Calculated properties

We ran PET-OMat-S (machine-learned potential) on chromium monoboride (CrB) in Cmcm, #63 and found that its volume of the conventional unit cell (8 atoms) is 66.65 Å³. When Cs₆ZnSnS₆ in Cm, #8 is calculated with DFT (PBEsol), the volume of the conventional unit cell is 992.2 Å³ and the number of atoms in the cell is 28. When PdTeS in Pc, #7 is calculated with r2SCAN meta-GGA, the volume of the conventional unit cell (Z = 2) is 146.2 Å³ and the volume per atom is 24.36 Å³. We ran PBE+D3(BJ) on stibnite antimony sulfide in Pnma, #62 and found that its volume of the conventional unit cell (20 atoms) is 468.2 Å³. We ran MACE-MPA-0 (machine-learned potential) on Cr₃GaC in Cmcm, #63 and found that its volume of the conventional unit cell is 224.6 Å³, its number of atoms in the cell is 20 and its volume per atom is 11.23 Å³. When RbCr₄F₁₃ in I4̄, #82 is calculated with PBE+U, the volume of the conventional unit cell is 527.0 Å³ and the number of atoms in the cell is 36. We ran r²SCAN+rVV10 on PbHgF₃ in I4/mmm, #139 and found that its volume of the conventional unit cell is 331.2 Å³, its number of formula units Z is 4 and its volume per atom is 16.56 Å³. When CdCl2 in R-3m is calculated with r²SCAN+D3(BJ), the volume of the conventional unit cell (hexagonal axes) is 222.1 Å³ and the number of atoms in the cell is 9. When Ga₃AsSb₂ in Imm2, #44 is calculated with DFT-LDA, the volume of the conventional unit cell (Z = 2) is 310.2 Å³. We ran r²SCAN+U on Ca2MnVO6 in P21/c and found that its volume of the conventional unit cell is 216.0 Å³, its number of formula units Z is 2 and its volume per atom is 10.80 Å³. When InCrO₃ in R3̄, #148 is calculated with r²SCAN+U+rVV10, the volume of the conventional unit cell (hexagonal axes) is 333.6 Å³ and the number of formula units Z is 6. When α-magnesium bismuthide in P3̄m1, #164 is calculated with r2SCAN meta-GGA, the volume of the conventional unit cell (Z = 1) is 139.6 Å³ and the volume per atom is 27.92 Å³.